Computed values

Sc2HfSnC (space group P4/mmm) by OFR2 → cell volume 90.17 Å³, number of formula units Z 1
Ba2Ag3HgGa6 (space group P-6m2) by HSE12s → unit cell volume 269.4 Å³, number of atoms in the cell 12
hexagonal CoAg3 (space group P-6m2, hexagonal) by EAM (force field) → cell volume V 62.68 Å³, number of atoms in the cell 4, volume per atom 15.67 Å³
orthorhombic BaIrIn2 (space group Cmcm, orthorhombic) by PBEsol → unit cell volume (16 atoms) 401.5 Å³
BiAlPAs (space group R3m) by MS-PBEl → cell volume V (hexagonal axes) 667.9 Å³, number of formula units Z 6, volume per atom 27.83 Å³
hexagonal LaTeF (space group P-6m2, hexagonal) by r2SCAN → unit cell volume (3 atoms) 72.99 Å³
tetragonal KTcF8 (space group P4/nmm, tetragonal) by r2SCAN → unit cell volume (Z = 2) 263.2 Å³
trigonal Rb3TlCd2F9 (space group P-3m1, trigonal) by r2SCAN → unit cell volume 273.2 Å³, number of atoms in the cell 15
CaSnO3 (space group R-3) by r2SCAN+D3(BJ) → cell volume (hexagonal axes) 397.2 Å³, number of formula units Z 6
cubic PtSbSe (space group P2_13, cubic) by r2SCAN+rVV10 → conventional cell volume (Z = 4) 257.4 Å³
rhombohedral YNi3 (space group R-3m, rhombohedral) by SevenNet-l3i5 (machine-learned potential) → conventional cell volume (hexagonal axes, Z = 9) 519.8 Å³
orthorhombic Sr3Al2SnGe (space group Imm2, orthorhombic) by vdW-DF3-opt2 → cell volume V 412.1 Å³, number of formula units Z 2
cubic Sc2Ru6C (space group Fm-3m, cubic) by LDA → conventional cell volume 481.0 Å³, number of atoms in the cell 36
tetragonal Co3Pt2Cu3 (space group P-4m2, tetragonal) by EAM (force field) → unit cell volume (Z = 1) 94.69 Å³
NaMgF3 (space group Pnma) by r2SCANh → unit cell volume 220.6 Å³, number of atoms in the cell 20, volume per atom 11.03 Å³
trigonal HgBe7S5Se3 (space group P3m1, trigonal) by r2SCAN → volume of the unit cell 267.5 Å³, number of atoms in the cell 16, volume per atom 16.72 Å³
cubic Y3InO (space group Pm-3m, cubic) by LDA → cell volume V 101.2 Å³, number of atoms in the cell 5, volume per atom 20.24 Å³
monoclinic NbAsP (space group Cm, monoclinic) by LDA → volume of the unit cell (Z = 4) 196.2 Å³, volume per atom 16.35 Å³
SnGeTe2 (space group Pm) by r2SCANh → unit cell volume 124.0 Å³, number of formula units Z 1
orthorhombic RuIrZn6 (space group Cmcm, orthorhombic) by r2SCAN → unit cell volume 431.7 Å³, number of atoms in the cell 32
Pd3NiSi4 (space group Pm) by PET-OMat-S (machine-learned potential) → conventional cell volume 114.7 Å³, number of atoms in the cell 8
triclinic Au3Te6BrCl2 (space group P1, triclinic) by r2SCAN+D3(BJ) → volume of the conventional unit cell (Z = 1) 345.2 Å³
cubic KNaNiF6 (space group F-43m, cubic) by PET-MAD-S 1.6 (machine-learned potential) → unit cell volume 479.1 Å³, number of formula units Z 4
trigonal Fe2OsTe6 (space group P-31m, trigonal) by r2SCAN → unit-cell volume 197.9 Å³, number of atoms in the cell 9, volume per atom 21.99 Å³